Task: estimate the r²SCAN result for Y2TaCo2 [Immm, orthorhombic].
Answer: lattice constant b 5.486 Å, lattice constant c 9.183 Å, density 8.245 g/cm³ and mean distance to the nearest neighbour 2.605 Å